Computed values

DFT (r2SCAN) gives Y₄GaSe₃ [I4/mmm] a ρ_calc of 5.61 g/cc, a formation energy with respect to competing phases of -8 meV atom⁻¹, an energy of cohesion of 5.14 eV/atom and an electronic density of states at the Fermi level N(EF) of 0.25 per eV per atom.
DFT (PBEsol) predicts that TlSe-type InGaTe2 [I4/mcm] has a V/N of 28.2 A^3/atom.
r2SCAN+rVV10 gives K₂PtAs₂ [Cmcm] (T/K = 300) an intragrain lattice thermal conductivity along a for a grain size of 100 nm of 0.49 W/m-K, a κL along b in a single 100 nm grain of 0.42 W/m-K and a lattice contribution to the thermal conductivity along c within one grain of size 100 nm of 0.65 W/m-K.
r2SCAN+D3(BJ)-ATM predicts that ordered Sn₀.₇₅Ge₀.₂₅O₂ [P4̄m2] ((110) in-plane biaxial strain of +2%, no out-of-plane cell relaxation) has a min. optical phonon freq. at Γ (imag. as negative) of 47.83 cm⁻¹, an orientationally averaged electronic relative permittivity εr,∞ of 3.933 and a zero-frequency electronic refractive index (directional average) of 1.983.
DFT (r2SCAN) predicts that NbWRu₂Co₂ [Imm2] has an a-axis lattice constant of 4.748 angstrom, a cell length b of 5.100 angstrom, a unit-cell parameter c of 6.875 angstrom, a ρ_calc of 11.91 g/cc and a mean NN distance of 2.534 angstrom.
DFT (r2SCAN) predicts that Fe₆Pd₁₂Zn [R3̄] has an iron 3d density of states at the Fermi energy per eV per iron atom of 0.92, a palladium 4d density of states at the Fermi energy per eV per palladium atom of 0.28 and a zinc 3d density of states at the Fermi energy per eV per zinc atom of 0.010.
r2SCAN+rVV10 gives La₅YTe₆ [C2/m] a Fermi-level density of states g(EF) in the presence of SOC of 0.66 per eV per atom.
hybrid DFT (HSE06) predicts that NbPt₂Ag [P4/mmm] has a V/N of 16.3 A^3/atom.